Calculated properties

DFT-HSE06 gives K5Hg3F12 (P-62m, #189) a sizes of the largest moments within atomic spheres (Hg) of 0.11 μB.
DFT-HSE06 predicts that Li2CdFeF6 (P1, #1) has a sizes of the largest moments within atomic spheres (Fe) of 3.44 μB.
DFT-HSE06 predicts that Cs3FeCl5 (I4/mcm, #140) has a sizes of the largest moments within atomic spheres (Fe) of 3.49 μB.
DFT-HSE06 predicts that MgTi4Se8 (R-3m, #166) has a sizes of the largest moments within atomic spheres (Ti) of 0.81 μB.
DFT-HSE06 predicts that NaLi3Ni4F12 (Im-3, #204) has a sizes of the largest moments within atomic spheres (Ni) of 1.75 μB.
DFT-HSE06 predicts that NaIn3Cr2Cl9 (C2/m, #12) has a sizes of the largest moments within atomic spheres (Cr) of 3.11 μB.
DFT-HSE06 predicts that MgMnB2O5 (P-1, #2) has a sizes of the largest moments within atomic spheres (Mn) of 4.16 μB.
DFT-HSE06 predicts that Co3TeO8 (P6_3mc, #186) has a sizes of the largest moments within atomic spheres (O) of 0.48 μB and a sizes of the largest moments within atomic spheres (Co) of 0.14 μB.
DFT-HSE06 gives Sr2Fe2O5 (Fmmm) a sizes of the largest moments within atomic spheres (Fe) of 3.93 μB and a sizes of the largest moments within atomic spheres (O) of 0.12 μB. As measured, Sr2Fe2O5 (Pnma) has an ordered moment of 4.5 μB (for Fe, 77 K).
DFT-HSE06 predicts that Ba2Mn(PO4)2 (P2_1/c, #14) has a sizes of the largest moments within atomic spheres (Mn) of 4.24 μB.
DFT-HSE06 predicts that K4NaCe3Se8 (R-3m, #166) has a sizes of the largest moments within atomic spheres (Ce) of 0.99 μB.
DFT-HSE06 predicts that Li2MoBr6 (R-3) has a sizes of the largest moments within atomic spheres (Mo) of 1.54 μB.
DFT-HSE06 predicts that KMgPdCl6 (C2) has a sizes of the largest moments within atomic spheres (Pd) of 0.55 μB and a sizes of the largest moments within atomic spheres (Cl) of 0.14 μB.
DFT-HSE06 predicts that Fe3V5O16 (P2, #3) has a sizes of the largest moments within atomic spheres (Fe) of 3.99 μB and a sizes of the largest moments within atomic spheres (V) of 0.78 μB.
DFT-HSE06 gives TlCeBr4 (C2/c, #15) a sizes of the largest moments within atomic spheres (Ce) of 0.98 μB.
DFT-HSE06 predicts that Na2AgSrF8 (P-1, #2) has a sizes of the largest moments within atomic spheres (Ag) of 0.36 μB and a sizes of the largest moments within atomic spheres (F) of 0.24 μB.
DFT-HSE06 gives PdN2F3 (C2/m, #12) a sizes of the largest moments within atomic spheres (Pd) of 0.57 μB.
DFT-HSE06 predicts that CsRbPaO4 (I4mm, #107) has a sizes of the largest moments within atomic spheres (O) of 0.33 μB and a sizes of the largest moments within atomic spheres (Pa) of 0.12 μB.
DFT-HSE06 gives rhombohedral GdCr3(BO3)4 a sizes of the largest moments within atomic spheres (Gd) of 6.91 μB and a sizes of the largest moments within atomic spheres (Cr) of 2.46 μB.
DFT-HSE06 gives NaMo3O4(PO4)3 (P-1, #2) a sizes of the largest moments within atomic spheres (Mo) of 0.42 μB.
DFT-HSE06 predicts that BaAg(SeO3)2 (C2/c) has a sizes of the largest moments within atomic spheres (Ag) of 0.48 μB and a sizes of the largest moments within atomic spheres (O) of 0.11 μB.
DFT-HSE06 gives C16H20CuN4O6 (P-1, #2) a sizes of the largest moments within atomic spheres (Cu) of 0.72 μB.
DFT-HSE06 predicts that KMnP4O12 (C2/m, #12) has a sizes of the largest moments within atomic spheres (Mn) of 3.33 μB.
DFT-HSE06 predicts that CuFe3(PO4)4 (Pm, #6) has a sizes of the largest moments within atomic spheres (Fe) of 4.01 μB, a sizes of the largest moments within atomic spheres (Cu) of 1.09 μB and a sizes of the largest moments within atomic spheres (O) of 0.11 μB.